Computed values

Compound; Space group; Theory; Result
C₆H₅O₃N; P2₁; r2SCAN+rVV10; "electron mass (along b) 1.6 m_e; electron mass (along a) 6.0 m_e; electron mass (normal to the ab plane) 10 m_e"
NaHgMnCl₆; C2/c; r2SCAN+U+rVV10; electron mass (at 3° from [101]) 17 m_e
CsCmW₂O₈; C2/c; DFT-r2SCAN; "electron mass (along a) 2.2 m_e; electron mass (normal to the ab plane) 2.8 m_e"
Ba₅In₄Sb₆; Pmmn; r2SCAN+rVV10; "electron mass (along c) 0.33 m_e; electron mass (along a) 0.35 m_e; electron mass (along b) 1.0 m_e"
Ag₂Zn₂F₇; P1̄; DFT-r2SCAN; "electron mass (at 5° from [1−10]) 2.2 m_e; electron mass (along c) 16 m_e; electron mass (at 11° from [110]) 44 m_e"
ordered Rb₀.₅K₀.₅SnSb; P3m1; r2SCAN+rVV10; "electron mass (in the ab plane) 0.17 m_e; electron mass (along c) 0.33 m_e"
CsKPdTe2; Imm2; r2SCAN+rVV10; "electron mass (along a) 0.36 m_e; electron mass (along b) 0.46 m_e; electron mass (along c) 5.0 m_e"
monoclinic Sm₂O₃; -; DFT-r2SCAN; "electron mass (at 15° from [10−1]) 0.76 m_e; electron mass (at 12° from [101]) 1.6 m_e; electron mass (along b) 2.4 m_e"
K₂Cd₂Te₂S; C2/m; r2SCAN+rVV10; "electron mass (along b) 0.20 m_e; electron mass (at 7° from the normal to the bc plane) 0.24 m_e; electron mass (at 7° from c) 0.42 m_e"
La₃(SeO₃)₄F; P6₃mc; DFT-r2SCAN; "electron mass (in the ab plane) 1.9 m_e; electron mass (along c) 4.3 m_e"
Cu₂SO₄; C2/c; DFT-r2SCAN; "electron mass (at 14° from the normal to the ab plane) 0.49 m_e; electron mass (along b) 0.93 m_e; electron mass (at 14° from a) 1.3 m_e"
CsPbInCl₆; P312; r2SCAN+rVV10; "electron mass (in the ab plane) 1.4 m_e; electron mass (along c) 1.1 m_e"
AgNb(AsO₄)₂; P3̄m1; DFT-r2SCAN; "electron mass (in the ab plane) 0.77 m_e; electron mass (along c) 27 m_e"
K₃Ce₂NpN₆; C2/m; DFT-r2SCAN; "electron mass (at 4° from the normal to the ab plane) 19 m_e; electron mass (at 4° from a) 43 m_e"
K₃CoH₆; Pnma; DFT-r2SCAN; "electron mass (along b) 0.64 m_e; electron mass (along c) 1.4 m_e; electron mass (along a) 2.4 m_e"
BaBiAlS₄; P2₁/m; r2SCAN+rVV10; "electron mass (along b) 0.47 m_e; electron mass (at 18° from the normal to the ab plane) 1.3 m_e; electron mass (at 18° from a) 1.6 m_e"
Bi₂SnS₄; R3̄m; r2SCAN+rVV10; "electron mass (in the ab plane) 0.18 m_e; electron mass (along c) 22 m_e"
Rb₂TiI₂Cl₄; I4/mmm; r2SCAN+rVV10; "electron mass (in the ab plane) 4.4 m_e; electron mass (along c) 1.8 m_e"
C₂H₁₀CrN₂O₄; P2₁2₁2₁; r2SCAN+U+rVV10; "electron mass (along c) 38 m_e; electron mass (along a) 50 m_e"
BaRuTaO₆; P312; DFT-r2SCAN; "electron mass (in the ab plane) 7.1 m_e; electron mass (along c) 5.6 m_e"
Tl₂MnCl₂F₂; I4/mmm; r2SCAN+U+rVV10; "electron mass (in the ab plane) 0.48 m_e; electron mass (along c) 0.73 m_e"
NaInBr4; P212121; r2SCAN+rVV10; "electron mass (along b) 0.44 m_e; electron mass (along a) 0.46 m_e; electron mass (along c) 0.52 m_e"
Cr(BF₄)F; C2/c; r2SCAN+U; "electron mass (along c) 2.4 m_e; electron mass (along b) 14 m_e; electron mass (normal to the bc plane) 18 m_e"
La₂CuScTe₅; Cmc2₁; r2SCAN+rVV10; "electron mass (along a) 0.40 m_e; electron mass (along c) 0.64 m_e; electron mass (along b) 0.90 m_e"
Cd₂CoBr₆; P3̄1m; r2SCAN+U+rVV10; electron mass (in the ab plane) 1.7 m_e
BaSnGe₃O₉; P6̄c2; DFT-r2SCAN; "electron mass (in the ab plane) 0.42 m_e; electron mass (along c) 0.37 m_e"
SrHfSi2O7; C2; DFT-r2SCAN; "electron mass (at 14° from a) 0.50 m_e; electron mass (along b) 0.58 m_e; electron mass (at 14° from the normal to the ab plane) 0.61 m_e"
FrHCl₆; C2/m; r2SCAN+rVV10; "electron mass (at 14° from [10−1]) 2.3 m_e; electron mass (at 19° from [101]) 27 m_e"
Rb₂KNpS₄; P2/m; r2SCAN+rVV10; "electron mass (along b) 3.2 m_e; electron mass (along [10−1]) 6.4 m_e; electron mass (at 3° from [101]) 45 m_e"
CrGeNbO₆; P4₂nm; r2SCAN+U; "electron mass (in the ab plane) 2.3 m_e; electron mass (along c) 2.6 m_e"
NaCoF₄; P2₁/c; r2SCAN+U; electron mass (at 2° from a) 46 m_e
PrHoH2Br4; P-6m2; r2SCAN+rVV10; "electron mass (in the ab plane) 2.5 m_e; electron mass (along c) 4.2 m_e"